Computed values

When Sc$_8$C$_3$N (space group R$\bar{3}$m, rhombohedral) is calculated with r²SCAN, the electron population outside the atomic regions per formula unit is 2.49.
We ran r²SCAN on Sc12HfIn3 (space group P4/mmm) and found that its electron population outside the atomic regions per formula unit is 0.57.
When Ba$_{10}$Al$_3$Ge$_7$ (barium aluminum germanide) (space group P6$_3$/mcm, hexagonal) is calculated with r²SCAN, the electron population outside the atomic regions per formula unit is 0.14.
When intermetallic Ba$_7$SrPd$_3$ (space group Cm, monoclinic) is calculated with r2SCAN+rVV10, the electron population outside the atomic regions per formula unit is 0.20.